Computed values

Task: estimate the HSE06 hybrid DFT result for FeB-type LaSi (space group Pnma).
Answer: cell volume V 205.0 Å³ and number of formula units Z 4

Task: estimate the SevenNet-l3i5 (machine-learned potential) result for Ti3Ag3Ir2 (space group R-3m).
Answer: cell volume V (hexagonal axes, 24 atoms) 388.7 Å³